Calculated properties

At the SevenNet-0 (machine-learned potential) level, pyrochlore Lu2V2O7 (Fd-3m) shows a volume of the conventional unit cell of 993.9 Å³ and a number of atoms in the cell of 88.

At the GGA-PBE level, AcIr2Al3 (P6/mmm, hexagonal) shows a unit cell volume (6 atoms) of 114.6 Å³.

At the r²SCAN level, NaLi2Ca3Mg3SbAs2Te3 (P4/nmm) shows a unit cell volume of 792.0 Å³ and a number of atoms in the cell of 30.

According to rVV10, Ti2WNi (P4/mmm) has a unit cell volume of 60.55 Å³ and a number of atoms in the cell of 4.

At the r²SCAN level, Au7Al4S10 (Ibam, orthorhombic) shows a volume of the conventional unit cell of 1897 Å³, a number of atoms in the cell of 84 and a volume per atom of 22.58 Å³.

At the PET-MAD-S 1.6 (machine-learned potential) level, ordered LiTa0.5Nb0.5O3 (R3, rhombohedral) shows a unit-cell volume (hexagonal axes) of 315.0 Å³ and a number of atoms in the cell of 30.

At the r²SCAN level, W3Ag (Pm-3m) shows a conventional cell volume (Z = 1) of 63.80 Å³.

According to r2SCAN+U, Ca2MnMoO6 (P21/c) has a volume of the unit cell of 238.2 Å³, a number of formula units Z of 2 and a volume per atom of 11.91 Å³.

According to r²SCAN, Mg2Ti3CN4 (R-3m, rhombohedral) has a volume of the unit cell (hexagonal axes, 30 atoms) of 295.8 Å³.

At the r²SCAN level, ZrTi2Pd5 (P4/mmm, tetragonal) shows a conventional cell volume of 128.7 Å³, a number of formula units Z of 1 and a volume per atom of 16.09 Å³.

According to r²SCAN, AlTi3Sn7SbO16 (C2/m, monoclinic) has a unit cell volume of 1681 Å³, a number of formula units Z of 4 and a volume per atom of 15.01 Å³.

At the optB86b-vdW level, AlB2 (P6/mmm) shows a unit-cell volume (3 atoms) of 25.70 Å³ and a volume per atom of 8.568 Å³.

According to PET-MAD-S 1.6 (machine-learned potential), TaVNbWO8 (Imm2, orthorhombic) has a cell volume (Z = 2) of 264.9 Å³.

According to r²SCAN, EuTe (Pm-3m, cubic) has a unit cell volume (2 atoms) of 64.10 Å³.

At the r²SCAN level, beta-NaGaO2 shows a cell volume (Z = 4) of 209.6 Å³.

According to LDA, V2Ga (Cmcm, orthorhombic) has a unit cell volume of 154.9 Å³ and a number of atoms in the cell of 12.

At the PET-MAD-S 1.6 (machine-learned potential) level, Hf3ZrO8 (Pmm2, orthorhombic) shows a unit cell volume of 133.9 Å³, a number of formula units Z of 1 and a volume per atom of 11.16 Å³.

According to r2SCANh, Li3Mo4O5N3 (C2/m, monoclinic) has a conventional cell volume of 583.2 Å³ and a number of formula units Z of 4.

According to LDA, BN (Fmm2, orthorhombic) has a volume of the conventional unit cell of 68.20 Å³ and a number of formula units Z of 4.

According to r²SCAN, GaAsSSe3 (P1, triclinic) has a volume of the conventional unit cell (Z = 1) of 162.3 Å³.

According to PET-OMAD-S+D3(BJ) (machine-learned potential), YSe2 (C2/m, monoclinic) has a conventional cell volume (12 atoms) of 294.6 Å³.

According to GGA-PBEsol, Cr5Co (Cmmm, orthorhombic) (remark: doubtful) has a cell volume of 133.4 Å³ and a number of formula units Z of 2.

At the SevenNet-l3i5 (machine-learned potential) level, eta-AuSn4 (Ccce, orthorhombic) shows a volume of the unit cell (20 atoms) of 526.7 Å³.

At the GGA-PBEsol level, PtPdSe4 (P21/c, monoclinic) shows a unit-cell volume (Z = 2) of 261.3 Å³ and a volume per atom of 21.78 Å³.